According to r2SCAN+rVV10 with HSE06 band edges, F_Se in Sr6SeS5 [C2/m] (defect formation energy minimized over growth conditions) has a charge-state +1 formation energy (EF at the VB maximum) of -2.04 eV, a charge-state 0 formation energy (EF at the VB maximum) of 1.18 eV and a charge-state -1 formation energy (EF at the VB maximum) of 4.96 eV. At the r2SCAN with HSE06 band edges level, Si_B in MgSrB2O5 [P21/c] (Wyckoff position 4e (0.36, 0.63, 0.12), at the chemical potential limit most favorable to the defect) shows a charge-state +1 formation energy (EF at the VB maximum) of -2.44 eV, a charge-state 0 formation energy (EF at the VB maximum) of 2.42 eV and a charge-state -1 formation energy (EF at the VB maximum) of 6.59 eV. According to r2SCAN with HSE06 band edges, Al_Sn in SnCa2O4 [Pbam] (defect formation energy minimized over growth conditions) has a charge-state +2 formation energy (EF at the VB maximum) of 0.69 eV, a charge-state +1 formation energy (EF at the VB maximum) of 1.30 eV, a charge-state 0 formation energy (EF at the VB maximum) of 2.19 eV and a charge-state -1 formation energy (EF at the VB maximum) of 3.40 eV. According to r2SCAN with HSE06 band edges, O_i in c-In2O3 (defect formation energy minimized over growth conditions) has a charge-state +2 formation energy (EF at the VB maximum) of 1.47 eV, a charge-state +1 formation energy (EF at the VB maximum) of 1.86 eV, a charge-state 0 formation energy (EF at the VB maximum) of 2.86 eV, a charge-state -1 formation energy (EF at the VB maximum) of 5.39 eV and a charge-state -2 formation energy (EF at the VB maximum) of 7.59 eV. According to r2SCAN with HSE06 band edges, Se on S's site in FePS [P21/c] (in the growth that favours it most) (remark: further charges may be stable) has a charge-state 0 formation energy (EF at the VB maximum) of 0.51 eV. According to r2SCAN with HSE06 band edges, Al_Si in ZnSiAsP [I212121] (defect formation energy minimized over growth conditions) has a charge-state +1 formation energy (EF at the VB maximum) of 1.59 eV, a charge-state 0 formation energy (EF at the VB maximum) of 0.87 eV and a charge-state -1 formation energy (EF at the VB maximum) of 0.91 eV.